[r2SCAN+rVV10] Ag2CdGeTe2Se2 (Fmm2): field gradient Vzz (Ag) = 2.96 ×10²¹ V/m², field gradient's asymmetry (Ag) = 0.66, field gradient Vzz (Cd) = 5.73 ×10²¹ V/m², field gradient's asymmetry (Cd) = 0.19, field gradient Vzz (Ge) = -1.17 ×10²¹ V/m², field gradient's asymmetry (Ge) = 0.28
[r2SCAN+rVV10] C11H16ClNO2 (P-1): energy above hull = 136 meV/atom, cohesive energy = 4.61 eV/atom, density = 1.39 g/cm³
[LAK] Ta3Al2C (P4132), Si substituting for C, 1 in 4: theoretical gap between filled and empty levels = 0.000 eV
[DFT (r2SCAN)] Ga2IrCo (Fm-3m, cubic): formation energy = -0.3 eV per atom
[DFT (PBEsol)] Ga2TeSe (R-3m): lowest optical phonon at the zone centre (negative if imaginary) = 90.33 cm⁻¹, resistivity from phonons at 300 K (in the basal plane) = 18.79 μΩ cm, resistivity from phonons at 300 K (along c) = 20.11 μΩ cm, electron-phonon coupling constant λ = 0.801, electrons' mean free path at 300 K = 5.432 nm
[r2SCAN+rVV10] AuSb2S2 (P21/m, monoclinic): plasma frequency = 2.52 eV, rms Fermi velocity = 6.04 ×10⁵ m/s, resistivity times mean free path = 51.2 ×10⁻¹⁶ Ω m², lowest plasma frequency = 0.69 eV, highest plasma frequency = 3.84 eV, resistivity times mean free path along best axis = 24.1 ×10⁻¹⁶ Ω m²
[rev-vdW-DF2] TiHf3Se5Te3 (P3m1, trigonal), +0.8% [1-100] uniaxial strain (remark: doubtful): density of states within about 0.4 eV of the Fermi level = 0.319 states/eV per atom
[DFT (r2SCAN)] KTi9Ta3C8O6 (P31m), face: (2 -1 4): share of the equilibrium shape on {2−14} = 22 %
[r2SCAN+rVV10] C16H24Cu3N2O22 (P-1): energy above hull = 226 meV/atom, cohesive energy = 4.62 eV/atom, density = 2.18 g/cm³
[DFT (r2SCAN)] LaPd2SnBi (P4/nmm), 119Sn Mössbauer spectrum: isomer shift against CaSnO3 or SnO2 (Sn) = 1.76 mm/s, quadrupole splitting (Sn) = 1.04 mm/s, field gradient Vzz (Sn) = -12.5 ×10²¹ V/m², field gradient's asymmetry (Sn) = 0.00
[DFT (r2SCAN)] La2Pt3AgGa4 (P-4m2): states at Fermi level with spin-orbit coupling = 0.60 per eV per atom
[DFT (r2SCAN)] SnPd5P (P4/mmm, tetragonal): phonon energy below which half of the resistivity at 77 K lies = 9.7 meV